With r2SCAN+rVV10, we obtain for cubic LaCd(100) grown on tetragonal potassium tetrachloroplatinate (111) a minimum interfacial distance of 2.55 angstrom.